DFT results

Ag2AlBS4 [I-4]; a photodiode's simulation (drift-diffusion, with HSE06's gap and AMSET on r²SCAN's bands); photodiode cut-off frequency: 2.59 GHz; product of 3 dB bandwidth and QE: 1.96 GHz; saturation photocurrent density: 458.3 A/cm²; QE at 355 nm: 75 %
P6Sb4Se18 [P21/c]; a photodiode's simulation (drift-diffusion, with HSE06's gap and AMSET on r²SCAN's bands) (remark: for evenly absorbed light, since the calculation absorbs none); photodiode cut-off frequency: 1.03 GHz; saturation photocurrent density: 781.8 A/cm²